Crystal	Space group	Case	Functional	Remark	Result
BiIrS	P213	at 300 K	r2SCAN meta-GGA	-	lattice thermal conductivity 16 W/(m K); isotopically pure lattice thermal conductivity 16 W/(m K); lattice thermal conductivity in 100 nm grains 7.1 W/(m K); lattice thermal diffusivity 8.3 mm²/s; isochoric heat capacity 1.94 MJ/(m³ K); heat capacity weighted anharmonic linewidth percent of frequency 0.31
K2Ir(NH3)Cl5	Pnma	-	HSE06 hybrid DFT	-	theoretical least direct gap 3.55 eV; theoretical band gap with spin-orbit coupling 3.37 eV; theoretical least direct gap with spin-orbit coupling 3.37 eV
cubic LaPd₃Rh₄O₁₂ (lanthanum palladium rhodium oxide)	Im3̄	-	r2SCAN meta-GGA	-	mean Bader charge (La) 2.16 e; mean Bader charge (Pd) 1.08 e; mean Bader charge (Rh) 1.52 e; mean Bader charge (O) -0.96 e
monoclinic intermetallic Sr₃Pd₂Zn₄	C2/m	-	r2SCAN meta-GGA	-	elastic constant (C44) 18.6 GPa; elastic constant (C55) 17.5 GPa; elastic constant (C66) 18.5 GPa; elastic constant (C15) -7.5 GPa; elastic constant (C25) -9.1 GPa; elastic constant (C35) -7.8 GPa
trigonal intermetallic Cu₅Pt₇	P3m1	-	DFT-LDA	-	density of states within about 0.4 eV of the Fermi level 0.805 states/eV per atom
film of NbB₂(101̄1) on tetragonal BaTiO₃(100)	-	-	r²SCAN+rVV10	-	shortest distance across 2.11 Å; interface dipole -0.02 eV
V2O3F	Amm2	-	r²SCAN+U	-	mean phonon frequency (V) 309 cm-1; mean phonon frequency (O) 444 cm-1; mean phonon frequency (F) 310 cm-1
hexagonal MgPd₆Sb₂ (magnesium palladium antimonide)	P6̄2m	-	r2SCAN meta-GGA	-	electrons per atom (filled shells, Pd 4d) 9.5; band centre from the Fermi level (filled shells, Pd 4d) -2.91 eV; electrons per atom (filled shells, Sb 5s) 1.6; band centre from the Fermi level (filled shells, Sb 5s) -10.14 eV; electrons per atom (filled shells, Sb 5p) 3.2; band centre from the Fermi level (filled shells, Sb 5p) -4.46 eV
monoclinic K₅TlBr₆ (potassium thallium bromide)	C2/m	-	r²SCAN+rVV10	-	electron mass (at 3° from a) 0.67 m_e; electron mass (along b) 0.69 m_e; electron mass (at 3° from the normal to the ab plane) 2.7 m_e
orthorhombic Rb₂AsO₃F	Pnma	-	r2SCAN meta-GGA	-	volume 19.7 Å³ per atom
monoclinic intermetallic Ti₄Pd₃Cu₂	C2/m	-	r2SCAN meta-GGA	-	volume 14.8 Å³ per atom
rhombohedral LaAlO₃	-	v_O defect	HSE06 hybrid DFT	further charges may be stable	emission width at 300 K (hole capture at charge +1) 0.70 eV